Simulation summary

Cs3NiO3 (space group P-1); r2SCAN+U; unit cell volume: 339.2 Å³; number of atoms in the cell: 14
CaPd4In2Sn (space group R-3m); PET-OMat-S (machine-learned potential); conventional cell volume (hexagonal axes): 457.3 Å³; number of atoms in the cell: 24; volume per atom: 19.06 Å³
Cu2HgO2 (space group P41212); hybrid DFT (HSE06); unit cell volume: 294.0 Å³; number of atoms in the cell: 20
A15 Ti3Au; B3LYP; volume of the unit cell: 135.0 Å³; number of formula units Z: 2
NiSnIn (space group Imma); DFT-PBEsol; volume of the conventional unit cell (Z = 4): 234.6 Å³
AgPtCuAl (space group Pmmm); hybrid DFT (HSE06); volume of the unit cell (Z = 1): 58.22 Å³; volume per atom: 14.55 Å³
Mg4ScZn5 (space group P4/mmm); PET-OMat-S (machine-learned potential); cell volume: 181.4 Å³; number of atoms in the cell: 10
ZrGe2SiO8 (space group Cmmm); DFT-PBEsol; unit cell volume: 235.2 Å³; number of atoms in the cell: 24
Ta6CoAl2 (space group P-62m); DFT (r2SCAN); unit-cell volume: 149.5 Å³; number of atoms in the cell: 9; volume per atom: 16.61 Å³
Rb2K3AtO6 (space group C2/m); DFT (r2SCAN); unit-cell volume: 449.0 Å³; number of formula units Z: 2; volume per atom: 18.71 Å³
GdCu3Mn4O12 (space group Im-3); r2SCAN+U; cell volume: 384.8 Å³; number of formula units Z: 2
2H-cuprous aluminate (space group P63/mmc); rigid-ion Morse (force field); unit cell volume (8 atoms): 78.72 Å³
CsCuCoS2 (space group I-4m2); MACE-MPA-0 (machine-learned potential); cell volume (10 atoms): 215.9 Å³; volume per atom: 21.59 Å³
HfWN2 (space group P-6); DFT-PBE; cell volume (12 atoms): 139.4 Å³; volume per atom: 11.62 Å³
SnGeSeTe (space group R3m); optB88-vdW; cell volume V (hexagonal axes): 356.8 Å³; number of atoms in the cell: 12; volume per atom: 29.74 Å³
WC-type ZrS (space group P-6m2); GFN1-xTB (tight binding); volume of the unit cell: 39.77 Å³; number of atoms in the cell: 2
CoPt3 (space group Pm-3m); BEEF-vdW; volume of the conventional unit cell (Z = 1): 59.66 Å³
Y2Sc2Cu4O4Te3Se (space group I4mm); DFT (r2SCAN); unit cell volume: 553.7 Å³; number of formula units Z: 2
Ga4PN3 (space group P-43m); DFT (r2SCAN); volume of the unit cell (Z = 1): 106.9 Å³
fluorite-type NbH2 (space group Fm-3m); DFT (r2SCAN); unit cell volume: 93.90 Å³; number of atoms in the cell: 12
Mg2CdZnO4 (space group R3m); DFT-PBEsol; cell volume V (hexagonal axes): 247.6 Å³; number of formula units Z: 3; volume per atom: 10.31 Å³
Al2Ti2O7 (space group C2/c); rigid-ion Morse (force field); unit cell volume: 529.6 Å³; number of atoms in the cell: 44
Ba2Sn2O5S (space group Pmmm); DFT-PBE; cell volume V: 167.4 Å³; number of formula units Z: 1
ZrSnS3Se (space group P3m1); rev-vdW-DF2; volume of the conventional unit cell: 141.4 Å³; number of formula units Z: 1